Within r2SCAN+U, Mn2ZrSnO6 in R3 is found to have an energy above hull of 28 meV/atom, a density of 5.73 g/cm³ and a formation energy with spin-orbit coupling of -2.514 eV/atom.